Crystal; Space group; Method; Remark; Energy of formation [eV/atom]
Cs2PdPt3O6; R-3m, no. 166; r²SCAN; -; -0.83
NaEuMnH6; F-43m, no. 216; r²SCAN; -; -0.36
ScCr2Zn; P4/mmm, no. 123; r²SCAN; -; 0.01
Sc4PdAg3; P4/mmm, no. 123; MACE-MPA-0 (machine-learned potential); -; -0.44
Sc3Mg12Zr; P4/mmm; r²SCAN; -; -0.01
Hf4NbMoC4N2; C2, no. 5; mBEEF; doubtful: it includes the strain energy of another functional's geometry; -0.87
Ba2InN; Cmcm; r²SCAN+rVV10; -; -0.59
ordered In0.25Ga0.25Al0.5P0.5Sb0.5; Pm, no. 6; LAK; -; -0.39
ordered Mg0.4Zn0.6Se0.8Te0.2; R3m, no. 160; PET-MAD-S 1.6 (machine-learned potential); -; -0.99
Cs3LaI6; P42/m, no. 84; r²SCAN+rVV10; -; -1.81
Na2CuMnO4; P2/m, no. 10; r²SCAN+U; -; -1.62
Na2CuNiF6; P21/c, no. 14; r²SCAN; -; -2.44